Within PBEsol on HSE06 bands, electrons as charge carriers in zinc-blende BP in F4̄3m, no. 216 (remark: The power factor isn't converged with the carriers' mesh of wavevectors) is found to have an all-valley density-of-states mass m_DOS at 300 K of 1.3 m_e, an effective DOS at 300 K of 3.7 ×10¹⁹ per cm³, a modelled thermoelectric power at 1 × 10¹⁸ carriers/cm³ and 300 K of -460 uV/K, a modelled peak thermoelectric power factor at 300 K of 240 μW/(cm K²), an ion-clamped dielectric constant of 8.30 and a static dielectric constant of 8.4.